InBiSe2 (R-3m) was studied in r²SCAN+D3(BJ), where its cell volume V (hexagonal axes, Z = 3) equals 334.7 Å³.
LuCo2Be3 (P6/mmm) was studied in DFT (r2SCAN), where its cell volume V (Z = 1) equals 69.72 Å³.
Within DFT (PBE), Co6ZrSiGe5 (P6mm) is found to have a cell volume V (Z = 1) of 170.7 Å³.
ordered Ge0.5Si0.5C (P-4m2) was studied in DFT (LDA), where its cell volume V (4 atoms) equals 43.41 Å³ and its volume per atom equals 10.85 Å³.
BaSrW2O8 (I-4) was studied in GAM, where its cell volume V equals 395.7 Å³ and its number of formula units Z equals 2.
Within DFT (r2SCAN), Hf8Cu5Pb2 (P42/mnm) is found to have a cell volume V (Z = 2) of 571.5 Å³.
CuTi2As3 (P-4m2) was studied in OFR2, where its cell volume V equals 95.18 Å³ and its number of atoms in the cell equals 6.
TiNbCN (P4/mmm) was studied in DFT (r2SCAN), where its cell volume V (4 atoms) equals 41.76 Å³.
Within DFT (r2SCAN), Ba2Al4Si3Ge (P-4m2) is found to have a cell volume V of 222.4 Å³ and a number of atoms in the cell of 10.
Cs2K2GaI5 (C2) was studied in PET-MAD-S 1.6 (machine-learned potential), where its cell volume V equals 984.8 Å³ and its number of formula units Z equals 2.
Within DFT (r2SCAN), TiBH (R-3m) is found to have a cell volume V (hexagonal axes, 18 atoms) of 140.6 Å³.
Within r²SCAN+D3(BJ), InAlSe3 (R3m) is found to have a cell volume V (hexagonal axes, Z = 3) of 380.1 Å³.
Within DFT (PBEsol), θ-tantalum nitride (P-6m2) is found to have a cell volume V (Z = 1) of 21.31 Å³.
Within r²SCANh, Ba3ZnNb2O9 (P-3m1) is found to have a cell volume V (Z = 1) of 204.9 Å³.
Pd5Ru (Cmmm) was studied in SevenNet-0 (machine-learned potential), where its cell volume V (Z = 2) equals 183.0 Å³.
ScSbTe3 (R3m) was studied in DFT (LDA), where its cell volume V (hexagonal axes, 15 atoms) equals 442.9 Å³.